When a (101) slab of intermetallic Sc3Ni2Ga in P4/mmm (film 12.0 angstroms in thickness) is calculated with r2SCAN, the mean distance to the nearest neighbour is 2.610 Å, the distance between the film's outermost nuclei is 10.89 Å and the shortest distance between two atoms is 2.449 Å.